With r²SCAN, we obtain for V5Ru6Rh (Immm) a formation energy of -0.27 eV per atom.
With r²SCAN, we obtain for ThScIr2 (Fm-3m) a formation energy of -0.83 eV per atom.
Calculations on LaIrGe3 (I4mm) with LDA yield a formation energy of -0.77 eV per atom.
Calculations on CuNi4Se5 (R3m) with r²SCAN+rVV10 yield a formation energy of -0.30 eV per atom.
Calculations on IrBr3Cl (Cc) with r²SCAN+rVV10 yield a formation energy of -0.36 eV per atom.
With r²SCAN+D4, we obtain for SrAgAsO4 (Cmcm) a formation energy of -1.84 eV per atom.
With optPBE-vdW, we obtain for WPSe5 (C2/c) (remark: doubtful: it includes the strain energy of another functional's geometry) a formation energy of -0.02 eV per atom.
With r²SCAN+rVV10, we obtain for Cs3Rb2CuSb2 (R-3m) a formation energy of -0.48 eV per atom.
Calculations on B1 hafnium(IV) carbide with HSE yield a formation energy of -1.03 eV per atom. In experiments on HfC (Fm-3m), the formation enthalpy is -55 kcal/mol (cubic face-centered).
With r²SCAN+rVV10, we obtain for Y5Bi4As (I4/mmm) a formation energy of -1.24 eV per atom.
With r²SCAN+rVV10, we obtain for Cs3SrCd2Cl9 (P-3m1) a formation energy of -2.14 eV per atom.
With r²SCAN, we obtain for Mg3Se2S (P-3m1) a formation energy of -1.52 eV per atom.